Computed values

Compound; Space group; Functional; Unit cell volume [Å³]; Number of atoms in the cell
ZnCd₅S₂Te₄; P3m1; r2SCAN+SOC; 367.6; 12